{"compound": "Sn₃SeTe₂", "space_group": "C2/m", "method": "HISS", "unit cell volume (12 atoms) [Å³]": 374.9}
{"compound": "Sn₄Sb₃ (tin antimonide)", "space_group": "R3̄m", "method": "rev-vdW-DF2", "unit-cell volume (hexagonal axes) [Å³]": 626.4, "number of atoms in the cell": 21}
{"compound": "γ-Nb₄N₃", "space_group": "I4/mmm", "method": "PET-OMat-S (machine-learned potential)", "volume of the conventional unit cell (Z = 2) [Å³]": 170.9}
{"compound": "IrF9", "space_group": "P-3m1", "method": "PBE", "volume of the unit cell (20 atoms) [Å³]": 444.8}
{"compound": "Cu-Ni-Sn compound CuNiSn₈", "space_group": "C222", "method": "PET-OMat-S (machine-learned potential)", "cell volume (20 atoms) [Å³]": 482.9, "volume per atom [Å³]": 24.15}
{"compound": "PbPtO₄ (lead platinum oxide)", "space_group": "P2/m", "method": "PBEsol", "cell volume V (Z = 1) [Å³]": 74.07}
{"compound": "CBiO3", "space_group": "R-3m", "method": "LDA", "volume of the unit cell (hexagonal axes, 30 atoms) [Å³]": 389.2, "volume per atom [Å³]": 12.97}
{"compound": "PbCdSn₂Se₄ (lead cadmium tin selenide)", "space_group": "I4/mmm", "method": "AM05", "conventional cell volume (Z = 2) [Å³]": 425.3, "volume per atom [Å³]": 26.58}